We ran r²SCAN on Ra3Co2H12 (P-3m1, #164) and found that its unit cell volume is 230.2 Å³, its number of formula units Z is 1 and its volume per atom is 13.54 Å³.

We ran rigid-ion Morse (force field) on Ba3SrSn2O8 (Amm2, #38) and found that its unit cell volume (28 atoms) is 449.4 Å³.

We ran r²SCAN on Nb3AlC (Cmcm, #63) and found that its unit cell volume is 300.5 Å³ and its number of atoms in the cell is 20.

When PdAu5 (P2/m, #10) is calculated with PET-MAD-S 1.6 (machine-learned potential), the unit cell volume is 103.9 Å³ and the number of atoms in the cell is 6.

We ran r²SCAN on Ta2O3N (Pn-3m, #224) and found that its unit cell volume is 122.3 Å³ and its number of formula units Z is 2.

When Sr2Ir3Cu (R-3m, #166) is calculated with r²SCAN, the unit cell volume (hexagonal axes, Z = 3) is 337.1 Å³.

We ran r²SCAN+U+rVV10 on MnFe3ScIn3O12 (Pmma, #51) and found that its unit cell volume is 462.8 Å³ and its number of atoms in the cell is 40.

When Hf3Zr3CoSb2 (P-62m, #189) is calculated with r²SCAN, the unit cell volume is 187.5 Å³ and the number of formula units Z is 1.

When Zr2W2C3 (Imm2) is calculated with r²SCAN+D3(BJ)-ATM+SOC, the unit cell volume (14 atoms) is 179.5 Å³.

We ran r²SCAN+rVV10 on K2OsBr2Cl4 (C2/m) and found that its unit cell volume (Z = 2) is 481.0 Å³ and its volume per atom is 26.72 Å³.

We ran HSE on CdSnTeO6 (P312) and found that its unit cell volume is 116.6 Å³ and its number of atoms in the cell is 9.

When ordered W0.5Mo0.5O3 (R3m, #160) is calculated with PET-MAD-S 1.6 (machine-learned potential), the unit cell volume (hexagonal axes) is 339.8 Å³ and the number of atoms in the cell is 24.

We ran rVV10 on ZrTiSe4Br4 (C2, #5) and found that its unit cell volume is 539.1 Å³ and its number of formula units Z is 2.

When Sr3NBi (Pm-3m, #221) is calculated with LDA, the unit cell volume (5 atoms) is 134.1 Å³.

We ran r²SCAN on LiH3N3C3Se3Cl (R3m, #160) and found that its unit cell volume (hexagonal axes) is 764.8 Å³ and its number of formula units Z is 3.

When MnFe3 (P-6m2, #187) is calculated with LDA, the unit cell volume (4 atoms) is 38.72 Å³.